Computed values

Compound & Space group & System & Functional & Remark & Result \\
\hline
MgHgSn2As4 & I-4, tetragonal & point defect Mg_Sn, 2d position, fractional coordinates 0, 0.5, 0.75, optimal growth conditions for forming this defect & r2SCAN+rVV10 with HSE06 band edges & further charges may be stable & formation energy at the VBM for charge state 0 1.87 eV; formation energy at the VBM for charge state -2 2.25 eV \\
SrAl2GeO6 & C2/c, monoclinic & hole-type charge carriers & HSE06 + SOC & - & thermopower S with 1e+18 carriers/cm³ at 900 K 755 μV/K; thermopower S with 1e+19 carriers/cm³ at 900 K 557 μV/K; thermopower S with 1e+20 carriers/cm³ at 900 K 360 μV/K; thermopower S with 1e+21 carriers/cm³ at 900 K 177 μV/K \\